Computed values

crystal	space group	method	valence-band spin-splitting energy [meV]	conduction band spin-splitting energy [meV]
LiAg₂AsO₄	I-4	r2SCAN + spin-orbit coupling	31	0.00